First-principles data

At the r2SCAN+rVV10 level, Al1 As1 Be2 Se2 [#44] shows a mean energy of the longitudinal polar phonons of 58 meV and a static permittivity behind the polarons of 8.6.

At the r2SCAN+rVV10 level, Cl3 Ge1 Na1 [#161] shows a mean energy of the longitudinal polar phonons of 29 meV and a static permittivity behind the polarons of 10.4.